Simulation summary

According to DD-PBE0, C6Cl6 (P21/c) (+1% biaxial strain in the (100) plane) has a calculated smallest direct gap of 6.145 eV.
According to r2SCAN, tetragonal MgZnIn2 (P4/mmm, no. 123) has an unscreened Drude plasma energy of 9.88 eV, a lowest unscreened intraband plasma energy over electric-field directions of 9.48 eV, a lowest plasmon energy of 11.51 eV, a negative of the ratio of the real to the imaginary part of the permittivity at 633 nm of 2.4, a fraction of incident sunlight absorbed by an opaque specimen of 12 % and a visible transmittance T_vis at a film thickness of 10 nm of 14 %.
At the r2SCAN level, hexagonal SrCuGe (P63/mmc, no. 194) (+0.8% (11-20) biaxial strain) shows a density of states within about 0.2 eV of the Fermi energy of 0.706 states/eV per atom, an E(ε) − E(0) of 0.837 meV per atom and an average of the two in-plane principal stresses (tension taken as positive) of 0.756 GPa.
At the r2SCAN+rVV10 level, monoclinic CsGaS3 (P21/c, no. 14) shows a dν/dP of the highest-wavenumber mode of 2.9 cm-1/GPa, a mode Grüneisen parameter γ(ω_max) of 0.10, a lowest Grüneisen parameter among modes from 50 cm-1 upward of 0.08 and an elastic bulk modulus of 16 GPa.